Ca3TaN3 (Cmcm, #63) | r²SCAN | E_f -1.3 eV atom⁻¹
MgIn5Ga2 (I4/mmm) | r²SCAN | E_f 0.1 eV atom⁻¹
(LuxBi1−x)2Sn2O7 (x = 0.1) (Fd-3m, #227), configurationally random alloy | r²SCAN (remark: The cell didn't keep the structure that is given, since the atoms of one kind of site moved 0.35 Å together, so its values are those of a distorted form) | E_f -1.7 eV atom⁻¹
Ru2CuAl3 (Cmmm, #65) | OFR2 | E_f -0.6 eV atom⁻¹
Lu2Ti1.8Sn0.2O7 (Fd-3m, #227), configurationally random alloy | r²SCAN (remark: The cell didn't keep the structure that is given, since the atoms of one kind of site moved 0.20 Å together, so its values are those of a distorted form) | E_f -3.5 eV atom⁻¹
MoN2H2 (P6_3/mmc, #194) | r2SCAN+rVV10 | E_f -0.6 eV atom⁻¹
Ga5IrSi3O15 (P2_1/m, #11) | HSEsol | E_f -2.2 eV atom⁻¹
VRu3 (Pm-3m, #221) | GGA-PBEsol | E_f -0.1 eV atom⁻¹
TiCoAgCu (P4mm, #99) | r²SCAN | E_f 0.0 eV atom⁻¹
NaPb2IrO6 (R3) | r²SCAN | E_f -1.2 eV atom⁻¹
Ge5SSe3Te (I4mm, #107) | SOGGA | E_f -0.2 eV atom⁻¹
RhPt2NiAl4 (Cmmm, #65) | GGA-PBEsol | E_f -0.9 eV atom⁻¹
Y4CdAuZn2 (P2/m), 2 + 2 superlattice | r²SCAN | E_f -0.5 eV atom⁻¹
CaPbTe2 (I41/amd) | r2SCAN+rVV10 | E_f -1.2 eV atom⁻¹
Na2Ca3PuS6 (C2/m, #12) | r²SCAN | E_f -2.1 eV atom⁻¹
CsAu2In5 (Immm, #71) | r²SCAN | E_f -0.3 eV atom⁻¹
perovskite BaSnO3 | HSEsol | E_f -2.4 eV atom⁻¹
K3Tl2AuO2Te (P-4m2) | TM | E_f -0.8 eV atom⁻¹
Si2GeAl (Cm, #8) | PET-OMAD-S (machine-learned potential) | E_f 0.2 eV atom⁻¹
Rb4Ge(P2S6)2 (C2/c, #15) | PBE+D3 | E_f -0.7 eV atom⁻¹
PbBi2HfO6 (R3, #146) | LDA (remark: doubtful: it includes the strain energy of another functional's geometry) | E_f -2.1 eV atom⁻¹
Mg2HgCdSe4 (P3, #143) | PET-OMat-S+D3(BJ) (machine-learned potential) | E_f -0.8 eV atom⁻¹
TaNbAs2P2 (Pm, #6) | SevenNet-l3i5 (machine-learned potential) | E_f -0.6 eV atom⁻¹
Ca3EuNi4Ge3 (Cmcm) | PBE+U | E_f -0.5 eV atom⁻¹
Pd3Au3Zn2 (P-62m) | r²SCAN | E_f -0.3 eV atom⁻¹
Nb3Ru4Al (P4/mmm) | BEEF-vdW (remark: doubtful: it includes the strain energy of another functional's geometry) | E_f -0.4 eV atom⁻¹
ZrSnF6 (P2/c, #13) | r2SCAN+rVV10 | E_f -3.5 eV atom⁻¹
LiCrAs2O7 (C2, #5) | r2SCAN+U | E_f -1.8 eV atom⁻¹
Cd2Hg2Se3Te (Pm, #6) | PET-MAD-S 1.6 (machine-learned potential) | E_f -0.5 eV atom⁻¹
Ta3Cr8Si8 (Pnma, #62) | r²SCAN | E_f -0.4 eV atom⁻¹
CsRbCaBr4 (I4mm, #107) | r2SCAN+rVV10 | E_f -2.2 eV atom⁻¹
V2Co3Ga (Cmmm) | r²SCAN | E_f -0.2 eV atom⁻¹